DFT results

Compound	Space group	Case	Theory	Remark	Result
CsSnBO3	P213	-	r²SCAN	-	E(VB) − E(VB−1) 0.00 eV
lisitsynite (KSi$_{2}$BO$_{6}$)	-	-	r²SCAN	-	elastic tensor component C$_{44}$ 42.2 GPa; elastic tensor component C$_{55}$ 53.8 GPa; elastic tensor component C$_{66}$ 46.4 GPa
YPd$_{2}$B$_{2}$C	I4/mmm	(213) surface	r²SCAN	-	γ$_{surf}$ 1.55 J/m2
a-O-Y (40 at.% Y, balance O)	-	Yb dopant on an Y site, arithmetic mean over sites	HSE06	this method missed its lab check; a learned potential made the glass; only 3 of 6 sites gave a value	vertical level position in the gap measured from E$_{V}$, charge change +1 to 0 2.06 eV; vertical charge transition level below the CBM, charge +1 to 0 3.25 eV
LaYGeCl2	P3m1	-	r²SCAN+rVV10	-	distance to the convex hull 49 meV per atom; E$_{coh}$ 5.02 eV atom⁻¹; density ρ 4.40 g/cc
W$_{3}$MoCu$_{2}$Co$_{10}$	P4/mmm	at 7.5 gigapascals	r²SCAN	doubtful: a reported test of magnetic order or of stability may not show what is said of it	magnetic moment per atom 0.30 μ_B/atom
ordered MgSe$_{0.5}$S$_{0.5}$	R$\bar{3}$m	-	QSGW with the vertex	-	vertex-corrected QSGW band gap 4.05 eV; minimum vertical gap E$_{g}$,dir at the vertex-corrected QSGW level 4.75 eV
Ca$_{2}$MgBeSb$_{2}$H$_{2}$	P3m1	1/1 superlattice	r²SCAN	-	atomic volume 20.0 Å³/atom